Computed values

When Fe8 Li1 Zr3 (space group P-4m2) is calculated with r2SCAN, the spin polarisation of the current is 52 %, the lowest plasma frequency of any direction is 2.74 eV, the highest plasma frequency of any direction is 2.85 eV, the resistivity times mean free path is 22.2 10⁻¹⁶ Ω m², the resistivity times mean free path, along the best axis is 20.9 10⁻¹⁶ Ω m² and the resistivity times mean free path, along the worst axis is 25.3 10⁻¹⁶ Ω m².
We ran r2SCAN on B4 Mn2 V1 (space group Immm) and found that its spin polarisation of the current is -6 %, its lowest plasma frequency of any direction is 3.48 eV, its highest plasma frequency of any direction is 4.19 eV, its resistivity times mean free path is 14.5 10⁻¹⁶ Ω m², its resistivity times mean free path, along the best axis is 12.3 10⁻¹⁶ Ω m² and its resistivity times mean free path, along the worst axis is 18.9 10⁻¹⁶ Ω m².
We ran r2SCAN on allabogdanite (Fe2P) (space group Pnma) and found that its spin polarisation of the current is 36 %, its lowest plasma frequency of any direction is 1.52 eV, its highest plasma frequency of any direction is 1.57 eV, its resistivity times mean free path is 51.0 10⁻¹⁶ Ω m², its resistivity times mean free path, along the best axis is 48.6 10⁻¹⁶ Ω m² and its resistivity times mean free path, along the worst axis is 55.0 10⁻¹⁶ Ω m².